Computed values

compound  symmetry  case  theory  V/N [Å^3/atom]
SrAu2Se2  No. 141  -  r2SCAN+rVV10  26.1
Ti3ON  R3c  -  DFT (r2SCAN)  11.1
Si2CN4  No. 41  -4.5% biaxial strain parallel to (010)  DFT (r2SCAN)  12.2
ordered Hg0.25Zn0.75  No. 221  -  DFT (r2SCAN)  16.5